Calculated properties

1. K₂CuP (Cmcm): r2SCAN+rVV10 isochoric heat capacity (50 K) 39.6 J/(mol K), isochoric heat capacity (100 K) 70.4 J/(mol K), isochoric heat capacity (200 K) 89.2 J/(mol K), isochoric heat capacity (298 K) 94.8 J/(mol K), isochoric heat capacity (600 K) 98.4 J/(mol K), isochoric heat capacity (1000 K) 99.2 J/(mol K)
2. Ba₂IrTaO₆ (Fm3̄m): r²SCAN isochoric heat capacity (50 K) 39 J/(mol K), isochoric heat capacity (100 K) 98 J/(mol K), isochoric heat capacity (200 K) 167 J/(mol K), isochoric heat capacity (298 K) 200 J/(mol K), isochoric heat capacity (600 K) 234 J/(mol K), isochoric heat capacity (1000 K) 243 J/(mol K)
3. Mg2Ga2Te5 (P-3m1): r2SCAN+rVV10 isochoric heat capacity (50 K) 96.3 J/(mol K), isochoric heat capacity (100 K) 162.9 J/(mol K), isochoric heat capacity (200 K) 204.3 J/(mol K), isochoric heat capacity (298 K) 215.1 J/(mol K), isochoric heat capacity (600 K) 222.3 J/(mol K), isochoric heat capacity (1000 K) 223.2 J/(mol K)
4. alpha-IrSn₄: r²SCAN isochoric heat capacity (50 K) 56.0 J/(mol K), isochoric heat capacity (100 K) 98.0 J/(mol K), isochoric heat capacity (200 K) 117.0 J/(mol K), isochoric heat capacity (298 K) 121.0 J/(mol K), isochoric heat capacity (600 K) 124.0 J/(mol K), isochoric heat capacity (1000 K) 124.5 J/(mol K)